When an Al-on-Zn substitution in CdSe2Zn (R3m) (in the growth that favours it most) is calculated with r2SCAN+rVV10 with HSE06 band edges, the formation energy with the Fermi level at midgap is -0.32 eV.

We ran r2SCAN with HSE06 band edges on a Sc-on-Sb antisite defect in double perovskite Ba2O6SbSc (in the growth that favours it most) and found that its formation energy with the Fermi level at midgap is -1.50 eV.

When a S-on-O antisite defect in O7S3Si2Y4 (I41/amd) (site 8e at 0 0.25 0.15, in the growth that favours it most) is calculated with r2SCAN with HSE06 band edges, the formation energy with the Fermi level at midgap is 1.95 eV.

When a Zr-on-Sb substitution in Sb2Te3 (C2/m) (site 4i at 0.24 0 0.68, in the growth that favours it most) is calculated with r2SCAN+rVV10 with HSE06 band edges (remark: further charges may be stable), the formation energy with the Fermi level at midgap is 0.55 eV.

When a Cl-on-S substitution in C2N2S2Sr (C2/c) (in equilibrium with the phases into which the crystal would decompose) is calculated with r2SCAN with HSE06 band edges, the formation energy with the Fermi level at midgap is 1.79 eV.

We ran r2SCAN with HSE06 band edges on Li on Hg's site in MgHgS2 (P3m1) (in the growth that favours it most) and found that its formation energy with the Fermi level at midgap is 0.24 eV.

We ran r2SCAN with HSE06 band edges on a Fe-on-Zr substitution in O4TiZr (P2/c) (in the growth that favours it most) (remark: further charges may be stable) and found that its formation energy with the Fermi level at midgap is 1.35 eV.

When a Zn-on-Ga substitution in GaMgO4Sc (Imma) (in the growth that favours it most) is calculated with r2SCAN with HSE06 band edges (remark: further charges may be stable), the formation energy with the Fermi level at midgap is 0.36 eV.